Simulation summary

* Sc3As in Cmcm: r²SCAN rigidity modulus 48.4 GPa, Young's modulus E 120 GPa, negative ratio of transverse to axial strain 0.24, calculated density 4.04 g/cc, inverse volume compressibility 75.9 GPa, universal anisotropic index 0.19
* α-copper pyrovanadate: r2SCAN+U rigidity modulus 31 GPa, Young's modulus E 81 GPa
* Zr2Ni3P3 in Pnma: r²SCAN rigidity modulus 97.0 GPa, Young's modulus E 248 GPa, negative ratio of transverse to axial strain 0.28, calculated density 6.74 g/cc, inverse volume compressibility 184 GPa, universal anisotropic index 0.15
* LaIrPO in P4/nmm: r²SCAN rigidity modulus 63.9 GPa, Young's modulus E 164 GPa, negative ratio of transverse to axial strain 0.28, calculated density 9.04 g/cc, inverse volume compressibility 117 GPa, universal anisotropic index 0.72
* SrTb2Se4 in Pnma: r2SCAN+rVV10 rigidity modulus 28.6 GPa, Young's modulus E 73.2 GPa, negative ratio of transverse to axial strain 0.28, calculated density 6.20 g/cc, inverse volume compressibility 53.9 GPa, universal anisotropic index 0.30 [experiment: density 6.14 g/cm³ (CaFe2O4 type, X-ray density)]
* Ba2OTe in P4/nmm: r²SCAN rigidity modulus 17 GPa, Young's modulus E 44 GPa
* ScMgGa in P6_3/mmc: r²SCAN rigidity modulus 49.8 GPa, Young's modulus E 121 GPa, negative ratio of transverse to axial strain 0.21, calculated density 4.01 g/cc, inverse volume compressibility 69.6 GPa, universal anisotropic index 0.18
* Sc2CoPd in P4/mmm: r²SCAN rigidity modulus 55.1 GPa, Young's modulus E 142 GPa, negative ratio of transverse to axial strain 0.29, calculated density 6.33 g/cc, inverse volume compressibility 112 GPa, universal anisotropic index 0.01
* orthorhombic arsenic pentoxide: r2SCAN+rVV10 rigidity modulus 51 GPa, Young's modulus E 132 GPa
* MnV3S8 in P63mc: r²SCAN rigidity modulus 37.4 GPa, Young's modulus E 92.4 GPa, negative ratio of transverse to axial strain 0.24, calculated density 3.53 g/cc, inverse volume compressibility 58.1 GPa, universal anisotropic index 0.05
* Fe3Ni2Cu3 in P4/mmm: r²SCAN rigidity modulus 77 GPa, Young's modulus E 201 GPa
* Ca5Au4Zn in P4/mmm: r²SCAN rigidity modulus 20.5 GPa, Young's modulus E 54.3 GPa, negative ratio of transverse to axial strain 0.32, calculated density 7.41 g/cc, inverse volume compressibility 51.2 GPa, universal anisotropic index 0.07